Compound & Space group & Functional & Remark & Coefficient of linear expansion at room temperature averaged over the three principal axes [ppm/K] & Thermodynamic Grüneisen parameter γ_th at room temperature \\
\hline
rhombohedral GeSe & R3m & GGA-PBEsol & doubtful: differences from other cells or methods may come from unequal k-meshes, smearings or other settings & 14.58 & 1.094 \\